{"compound": "GePbC₂", "space_group": "#115", "method": "GW (G0W0 from PBE)", "calculated lowest direct band-gap energy E_dir [eV]": 0.930}
{"compound": "TlSe-type thallium indium ditelluride", "system": "on the lattice of TlInSe2", "method": "r2SCAN+rVV10", "calculated lowest direct band-gap energy E_dir [eV]": 0.449}
{"compound": "AlGa₂InP₄", "space_group": "#6", "system": "-1% uniaxial strain along [001]", "method": "DFT (PBE)", "calculated lowest direct band-gap energy E_dir [eV]": 1.262}
{"compound": "wurtzite beryllium oxide", "space_group": "#186", "system": "at 6 GPa", "method": "HSE06@PBE", "calculated lowest direct band-gap energy E_dir [eV]": 9.808, "lab value": "BeO (wurtzite, P63mc) at ambient pressure: band gap = 10.63 eV (77 K, direct)"}